Q: What does r²SCAN+rVV10 give for TlSbP2S6 in P21?
A: The magnetic moment per atom is 0.00 μB per atom.

Q: What does r²SCAN+rVV10 give for hexagonal zirconium ruthenium phosphide?
A: The magnetic moment per atom is 0.00 μB per atom.

Q: What does r²SCAN+U give for FeRb2F4 in No. 139?
A: The magnetic moment per atom is 0.00 μB per atom.

Task: estimate the HSE06 result for MnFeSiO4 in Cmc21.
Answer: magnetic moment per atom 0.00 μB per atom

Q: What does r²SCAN+U give for CaCoTc2O6 in R3?
A: The magnetic moment per atom is 0.30 μB per atom.

Task: estimate the r2SCAN result for Ru3LuB2 in No. 191.
Answer: magnetic moment per atom 0.00 μB per atom

Task: estimate the r²SCAN+rVV10 result for Ga2AsS2 in No. 164.
Answer: magnetic moment per atom 0.00 μB per atom

Q: What does r²SCAN+rVV10 give for TlAsS2 in No. 9?
A: The magnetic moment per atom is 0.00 μB per atom.

Q: What does r2SCAN give for TiMnN in No. 129?
A: The magnetic moment per atom is 0.00 μB per atom.

Q: What does rev-vdW-DF2 give for K2PdBr6 in Fm-3m?
A: The magnetic moment per atom is 0.00 μB per atom.

Task: estimate the PBE result for W5Ge3 in No. 140.
Answer: magnetic moment per atom 0.00 μB per atom

Q: What does r2SCAN give for CoRh in P4/mmm?
A: The magnetic moment per atom is 1.51 μB per atom.